Simulation summary

Q: What does r²SCAN give for cubic rubidium cadmium fluoride (Pm-3m)?
A: The volume is 17.2 Å³ per atom.